DFT results

Crystal & Space group & Functional & Effective density of valence states at 300 K [per cm³] & Distance to the next valence band of its spin [eV] & Distance to the valence top of the other spin [eV] \\
\hline
C10H12Br4CuN2 & C2/c & r²SCAN+rVV10 & 9e+19 & 0.00 & 0.12 \\